DFT results

formula	space group	functional	result
La6Ni3Ag	P2_1/m, #11	DFT-r2SCAN	mean Bader basin volume V_Bader of La 29.8 Å3; mean Bader basin volume V_Bader of Ni 24.8 Å3; mean Bader basin volume V_Bader of Ag 34.3 Å3
Mg2FeSbO6	R3, #146	r2SCAN+U	mean Bader basin volume V_Bader of Mg 4.7 Å3; mean Bader basin volume V_Bader of Fe 7.8 Å3; mean Bader basin volume V_Bader of Sb 9.0 Å3; mean Bader basin volume V_Bader of O 13.2 Å3
RbFe2Se3	Cmcm, #63	r2SCAN+rVV10	mean Bader basin volume V_Bader of Rb 28.2 Å3; mean Bader basin volume V_Bader of Fe 12.7 Å3; mean Bader basin volume V_Bader of Se 34.0 Å3
FrCuPaS3	Cmcm, #63	r2SCAN+rVV10	mean Bader basin volume V_Bader of Fr 40.4 Å3; mean Bader basin volume V_Bader of Cu 13.7 Å3; mean Bader basin volume V_Bader of Pa 19.9 Å3; mean Bader basin volume V_Bader of S 29.8 Å3
GdRhIn2	Cmcm, #63	DFT-r2SCAN	mean Bader basin volume V_Bader of Gd 19.0 Å3; mean Bader basin volume V_Bader of Rh 23.0 Å3; mean Bader basin volume V_Bader of In 22.8 Å3
Y2MgAu4Zn3	P-4m2, #115	DFT-r2SCAN	mean Bader basin volume V_Bader of Y 16.7 Å3; mean Bader basin volume V_Bader of Mg 6.3 Å3; mean Bader basin volume V_Bader of Au 27.4 Å3; mean Bader basin volume V_Bader of Zn 15.9 Å3
C11H12F6	P-1, #2	r2SCAN+rVV10	mean Bader basin volume V_Bader of C 8.3 Å3; mean Bader basin volume V_Bader of H 6.3 Å3; mean Bader basin volume V_Bader of F 15.0 Å3
Rb2ClF6	I4/mmm, #139	DFT-r2SCAN	mean Bader basin volume V_Bader of Rb 25.1 Å3; mean Bader basin volume V_Bader of Cl 10.1 Å3; mean Bader basin volume V_Bader of F 16.0 Å3